First-principles data

Within r²SCAN with HSE06 band edges, Mg<sub>Er</sub> in K<sub>3</sub>ErSi<sub>3</sub>O<sub>8</sub>(OH)<sub>2</sub> (#62) (in the growth that favours it most) (remark: further charges may be stable) is found to have a ΔE<sub>f</sub>(q = 0) with the Fermi energy at the VBM of 1.03 eV and a ΔE<sub>f</sub>(q = -1) with the Fermi energy at the VBM of 3.21 eV.
Within r²SCAN+rVV10 with HSE06 band edges, Ca<sub>Sn</sub> in Ca<sub>5</sub>Sn<sub>2</sub>As<sub>6</sub> (calcium tin arsenide) (#55) (in the growth that favours it most) (remark: further charges may be stable) is found to have a ΔE<sub>f</sub>(q = 0) with the Fermi energy at the VBM of 1.58 eV, a ΔE<sub>f</sub>(q = -1) with the Fermi energy at the VBM of 1.85 eV and a ΔE<sub>f</sub>(q = -2) with the Fermi energy at the VBM of 2.14 eV.
Within r²SCAN with HSE06 band edges, F<sub>i</sub> in MgAu<sub>2</sub>F<sub>8</sub> (magnesium gold fluoride) (#14) (in the growth that favours it most) is found to have a ΔE<sub>f</sub>(q = 0) with the Fermi energy at the VBM of 1.82 eV and a ΔE<sub>f</sub>(q = -1) with the Fermi energy at the VBM of 4.29 eV.
F<sub>O</sub> in CaTi<sub>2</sub>O<sub>5</sub> (calcium titanium oxide) (#55) (site 4f at 0 0.5 0.29, in the growth that favours it most) was studied in r²SCAN with HSE06 band edges (remark: further charges may be stable), where its ΔE<sub>f</sub>(q = +1) with the Fermi energy at the VBM equals -3.51 eV.
Li<sub>Zn</sub> in Mg<sub>3</sub>ZnTe<sub>4</sub> (magnesium zinc telluride) (#215) (in the growth that favours it most) was studied in r²SCAN+rVV10 with HSE06 band edges (remark: further charges may be stable), where its ΔE<sub>f</sub>(q = +1) with the Fermi energy at the VBM equals 1.37 eV, its ΔE<sub>f</sub>(q = 0) with the Fermi energy at the VBM equals 0.98 eV and its ΔE<sub>f</sub>(q = -1) with the Fermi energy at the VBM equals 1.46 eV.
Cd on Sb's site in K3Cd2SbO6 (C2/m) (in the growth that favours it most) was studied in r²SCAN with HSE06 band edges, where its ΔE<sub>f</sub>(q = -3) with the Fermi energy at the VBM equals 7.95 eV.
Within r²SCAN+rVV10 with HSE06 band edges, Ge<sub>i</sub> in cristobalite-like germanium(IV) selenide (#122) (in the growth that favours it most) is found to have a ΔE<sub>f</sub>(q = +4) with the Fermi energy at the VBM of 0.26 eV, a ΔE<sub>f</sub>(q = +3) with the Fermi energy at the VBM of 0.25 eV, a ΔE<sub>f</sub>(q = +2) with the Fermi energy at the VBM of -0.38 eV, a ΔE<sub>f</sub>(q = +1) with the Fermi energy at the VBM of 0.97 eV, a ΔE<sub>f</sub>(q = 0) with the Fermi energy at the VBM of 1.92 eV and a ΔE<sub>f</sub>(q = -1) with the Fermi energy at the VBM of 3.72 eV.
Ag on K's site in K3P6N11 (P4132) (site 4a at 0.38 0.38 0.38, in equilibrium with the phases into which the crystal would decompose) was studied in r²SCAN with HSE06 band edges, where its ΔE<sub>f</sub>(q = +1) with the Fermi energy at the VBM equals 2.03 eV, its ΔE<sub>f</sub>(q = 0) with the Fermi energy at the VBM equals 2.53 eV, its ΔE<sub>f</sub>(q = -1) with the Fermi energy at the VBM equals 6.24 eV and its ΔE<sub>f</sub>(q = -2) with the Fermi energy at the VBM equals 10.81 eV.
Within r²SCAN with HSE06 band edges, C<sub>O</sub> in RbDyO<sub>2</sub> (rubidium dysprosium oxide) (#166) (in the growth that favours it most) (remark: further charges may be stable) is found to have a ΔE<sub>f</sub>(q = +4) with the Fermi energy at the VBM of -4.01 eV, a ΔE<sub>f</sub>(q = +1) with the Fermi energy at the VBM of 2.75 eV, a ΔE<sub>f</sub>(q = 0) with the Fermi energy at the VBM of 4.85 eV, a ΔE<sub>f</sub>(q = -1) with the Fermi energy at the VBM of 8.28 eV and a ΔE<sub>f</sub>(q = -2) with the Fermi energy at the VBM of 12.42 eV.
A Hg monovacancy in monoclinic Ag₂HgSnTe₃S (No. 8) (at the chemical potential limit most favorable to the defect) was studied in r²SCAN+rVV10 with HSE06 band edges (remark: further charges may be stable), where its ΔE<sub>f</sub>(q = 0) with the Fermi energy at the VBM equals 1.18 eV, its ΔE<sub>f</sub>(q = -1) with the Fermi energy at the VBM equals 1.50 eV and its ΔE<sub>f</sub>(q = -2) with the Fermi energy at the VBM equals 1.65 eV.
Within r²SCAN with HSE06 band edges, Si<sub>P</sub> in SrGe<sub>2</sub>P<sub>2</sub> (#105) (in the growth that favours it most) is found to have a ΔE<sub>f</sub>(q = 0) with the Fermi energy at the VBM of 2.12 eV and a ΔE<sub>f</sub>(q = -1) with the Fermi energy at the VBM of 2.47 eV.
Within r²SCAN with HSE06 band edges, V<sub>S</sub> in IrSbS (#61) (in the growth that favours it most) is found to have a ΔE<sub>f</sub>(q = 0) with the Fermi energy at the VBM of 2.23 eV and a ΔE<sub>f</sub>(q = -1) with the Fermi energy at the VBM of 4.03 eV.
Ge<sub>Ca</sub> in γ-dicalcium germanate (site 4a at 0 0 0, in the growth that favours it most) was studied in r²SCAN with HSE06 band edges (remark: further charges may be stable), where its ΔE<sub>f</sub>(q = +2) with the Fermi energy at the VBM equals -4.66 eV, its ΔE<sub>f</sub>(q = +1) with the Fermi energy at the VBM equals -1.09 eV and its ΔE<sub>f</sub>(q = 0) with the Fermi energy at the VBM equals 1.67 eV.
Within r²SCAN+rVV10 with HSE06 band edges, F<sub>Te</sub> in stannite Cu<sub>2</sub>CdSiTe<sub>4</sub> (#121) (in the growth that favours it most) is found to have a ΔE<sub>f</sub>(q = +1) with the Fermi energy at the VBM of 1.51 eV, a ΔE<sub>f</sub>(q = -1) with the Fermi energy at the VBM of 3.44 eV and a ΔE<sub>f</sub>(q = -2) with the Fermi energy at the VBM of 5.29 eV.
F<sub>Te</sub> in HgZn<sub>3</sub>Te<sub>4</sub> (mercury zinc telluride) (#31) (site 2a at 0 0.82 0.86, in the growth that favours it most) was studied in r²SCAN+rVV10 with HSE06 band edges (remark: further charges may be stable), where its ΔE<sub>f</sub>(q = +1) with the Fermi energy at the VBM equals 1.00 eV and its ΔE<sub>f</sub>(q = -1) with the Fermi energy at the VBM equals 2.24 eV.
Sb on Ge's site in Li2SrGeS4 (I-42m) (in the growth that favours it most) was studied in r²SCAN with HSE06 band edges, where its ΔE<sub>f</sub>(q = +1) with the Fermi energy at the VBM equals -1.03 eV, its ΔE<sub>f</sub>(q = 0) with the Fermi energy at the VBM equals 1.11 eV and its ΔE<sub>f</sub>(q = -1) with the Fermi energy at the VBM equals 3.64 eV.